Computed values

r2SCAN+rVV10 gives RbNaWSe4 in P2_1/m, no. 11 a nearest-neighbour bond length d(W–Se) of 2.30 Å, a nearest-neighbour bond length d(Na–Se) of 2.98 Å and a nearest-neighbour bond length d(Rb–Se) of 3.38 Å.